Formula, Symmetry, Theory, "Conductivity-to-relaxation-time ratio (undoped, most conductive direction, 900 K) [×10¹⁸ per Ω m s]", "Relaxation-time-normalized conductivity at 900 K (undoped, second-highest principal value) [×10¹⁸ per Ω m s]", Smallest principal value of intrinsic σ/τ at 900 K [×10¹⁸ per Ω m s]
ZnInAlTe3Se, P1, HSE06 + spin-orbit coupling, 9.2e-05, 6.6e-05, 3.4e-05